{"formula": "PbCl2-type ThS2", "sg": "#62", "case": "hole carriers", "xc": "r2SCAN+SOC", "(PF/τ)_max (300 K) [×10¹⁰ W/(m K² s)]": 13, "(PF/τ)_max (600 K) [×10¹⁰ W/(m K² s)]": 36, "(PF/τ)_max (900 K) [×10¹⁰ W/(m K² s)]": 58}
{"formula": "orthorhombic Cd2 Cl5 Cs1", "sg": "#63", "xc": "r2SCAN+rVV10", "5p-projected electron count per Cs site in the occupied bands": 6.0, "occupied Cs 5p band center relative to the valence band maximum [eV]": -5.82, "4d-projected electron count per Cd site in the occupied bands": 10, "occupied Cd 4d band center relative to the valence band maximum [eV]": -6.78, "3p-projected electron count per Cl site in the occupied bands": 5.7, "occupied Cl 3p band center relative to the valence band maximum [eV]": -1.45}
{"formula": "LiAc3Ti2O9", "sg": "P-3m1", "xc": "r2SCAN shifted to the HSE06 gap", "E_onset (direct absorption, α = 1/μm) [eV]": 4.64, "calculated E_onset − E_g [eV]": 0.10, "E_onset (direct absorption, α = 10/μm) [eV]": 4.91, "α_dir(589 nm) [per μm]": 0.00, "ideal PCE at 0.5 μm absorber thickness (direct transitions only) [%]": 0.0}
{"formula": "Ca2YGa4", "sg": "Immm", "xc": "DFT (r2SCAN)", "bare Drude plasma energy [eV]": 3.24, "smallest principal value of unscreened ħω_p [eV]": 1.83, "lowest plasmon excitation energy [eV]": 13.15, "solar absorptance at zero transmittance [%]": 48, "fraction of daylight transmitted by a 10-nm-thick film [%]": 27, "hyperbolic window width [eV]": 0.20}